Simulation summary

Within r2SCAN+rVV10, K$_5$Sb$_2$As$_2$ (space group #12) is found to have an energy above the convex hull of 14 meV per atom, a cohesion energy of 2.38 eV atom⁻¹, a Fermi-level density of states of 0.17 per eV per atom, a Sommerfeld constant without mass enhancement of 3.69 mJ/(mol K²), a ρ$_{calc}$ of 3.11 g/cm³ and a formation enthalpy with spin-orbit coupling of -0.567 eV atom⁻¹.
ZnCuPd$_2$ (space group #123) was studied in DFT-r2SCAN, where its energy above the convex hull equals 15 meV per atom, its cohesion energy equals 3.80 eV atom⁻¹, its Fermi-level density of states equals 0.18 per eV per atom, its Sommerfeld constant without mass enhancement equals 1.68 mJ/(mol K²) and its ρ$_{calc}$ equals 10.5 g/cm³.
InZr (space group #141) was studied in DFT-r2SCAN, where its energy above the convex hull equals 43 meV per atom, its cohesion energy equals 4.44 eV atom⁻¹, its Fermi-level density of states equals 0.40 per eV per atom, its Sommerfeld constant without mass enhancement equals 1.88 mJ/(mol K²) and its ρ$_{calc}$ equals 7.61 g/cm³.
Ni$_8$Y$_2$P (space group #38) was studied in DFT-r2SCAN, where its energy above the convex hull equals 16 meV per atom, its cohesion energy equals 4.95 eV atom⁻¹, its Fermi-level density of states equals 0.68 per eV per atom, its Sommerfeld constant without mass enhancement equals 17.6 mJ/(mol K²) and its ρ$_{calc}$ equals 7.56 g/cm³.